Computed values

r²SCAN+rVV10 run on ScCuS2 (P3m1, #156) finished: adhesion energy per unit area on Ag(001) calculated with r2SCAN+rVV10 = 0.95 J m⁻², r2SCAN+rVV10 wetting ratio with Ag(001) = 0.37